First-principles data

Formula & Space group & Case & Theory & Result \\
\hline
δ-AuSn & P63/mmc & +0.5% uniaxial strain along [0001] & HSE06 & minimum optical phonon frequency ω$_{min}$ at the Γ point (imaginary modes negative) 52.58 1/cm \\
Zn$_{2}$Hg$_{2}$CdSe$_{5}$ & I$\bar{4}$m2 & ε$_{biax}$ = +2% in the (001) plane & Stillinger-Weber (force field) & minimum optical phonon frequency ω$_{min}$ at the Γ point (imaginary modes negative) 40.36 1/cm \\
MgRb$_{2}$CsBr$_{5}$ & Immm & under biaxial strain of +1.5% in the (100) plane, other dimensions fixed & PBEsol & minimum optical phonon frequency ω$_{min}$ at the Γ point (imaginary modes negative) 31.46 1/cm; average ε$_{∞}$ 2.841; n$_{∞}$ (orientational average) 1.685 \\
ZnPd$_{2}$MgCa & I$\bar{4}$m2 & - & PBEsol & minimum optical phonon frequency ω$_{min}$ at the Γ point (imaginary modes negative) 97.31 1/cm; phonon contribution to the basal-plane electrical resistivity at 300 K 8.575 μΩ cm; ρ$_{c}$ (phonon-limited, 300 K) 7.492 μΩ cm; electron-phonon coupling parameter 0.198; electron mean free path (EMFP) at 300 K 18.46 nm \\